DFT results

* CuRuNiTa (space group Pmmm): r2SCAN energy above hull 59 meV/atom, cohesive energy 5.92 eV/atom, states at Fermi level 0.18 per eV per atom, unenhanced Sommerfeld coefficient 1.72 mJ/(mol K²), density 12.73 g/cm³, formation energy with spin-orbit coupling -0.228 eV/atom
* PdMo3N (space group Cmmm): r2SCAN energy above hull 90 meV/atom, cohesive energy 5.32 eV/atom, states at Fermi level 0.59 per eV per atom, unenhanced Sommerfeld coefficient 6.90 mJ/(mol K²), density 10.1 g/cm³
* non-crystalline W64Y36: r2SCAN (remark: a learned potential made the glass; the alloy has partly unmixed) vibrational entropy at 300 K 4.90 k_B per atom, zero-point energy 23.1 meV/atom
* C8H8Cl2CoN2S2 (space group C2/c): r2SCAN+rVV10 isochoric heat capacity (50 K) 67 J/(mol K), isochoric heat capacity (100 K) 126 J/(mol K), isochoric heat capacity (200 K) 202 J/(mol K), isochoric heat capacity (298 K) 264 J/(mol K), isochoric heat capacity (600 K) 389 J/(mol K), isochoric heat capacity (1000 K) 467 J/(mol K)
* RhNiBO5 (space group P-1): r2SCAN+U energy above hull 146 meV/atom, states at Fermi level 0.25 per eV per atom, unenhanced Sommerfeld coefficient 4.72 mJ/(mol K²), density 5.56 g/cm³
* WTi4C5 (space group R-3m), element: W: a learned potential, harmonic, at constant volume, without any electrons' part, on a structure that the potential relaxed and DFT didn't harmonic heat capacity at 298 K by a learned potential 170 J/(mol K)
* SrEr2O4 (space group Pnma): r2SCAN isochoric heat capacity (50 K) 28.7 J/(mol K), isochoric heat capacity (100 K) 70.0 J/(mol K), isochoric heat capacity (200 K) 122.5 J/(mol K), isochoric heat capacity (298 K) 145.6 J/(mol K), isochoric heat capacity (600 K) 166.6 J/(mol K), isochoric heat capacity (1000 K) 171.5 J/(mol K)
* AlMgY3S7 (space group P6_3): r2SCAN vibrational entropy (50 K) 24 J/(mol K), vibrational entropy (100 K) 92 J/(mol K), vibrational entropy (200 K) 227 J/(mol K), vibrational entropy (298 K) 329 J/(mol K), vibrational entropy (600 K) 526 J/(mol K), vibrational entropy (1000 K) 676 J/(mol K)
* glassy Si0.64B0.29Al0.07O0.496N0.882: r2SCAN+rVV10 (remark: a learned potential made the glass) vibrational entropy at 300 K 1.26 k_B per atom, zero-point energy 116 meV/atom
* CaVP2O7 (space group P-1): r2SCAN+U isochoric heat capacity (50 K) 23 J/(mol K), isochoric heat capacity (100 K) 70 J/(mol K), isochoric heat capacity (200 K) 140 J/(mol K), isochoric heat capacity (298 K) 179 J/(mol K), isochoric heat capacity (600 K) 236 J/(mol K), isochoric heat capacity (1000 K) 258 J/(mol K)
* Ni4Sc3As4 (space group Pm): r2SCAN energy above hull 69 meV/atom, cohesive energy 4.73 eV/atom, states at Fermi level 0.63 per eV per atom, unenhanced Sommerfeld coefficient 16.2 mJ/(mol K²), density 6.31 g/cm³
* CV2 (space group P-3m1): PBEsol+DMFT electronic heat capacity coefficient γ 3.132 mJ/(mol K²) [measured: VC0.5 (alloy, orthorhombic, Pbcn): Sommerfeld coefficient 2.27 mJ/(mol K²)]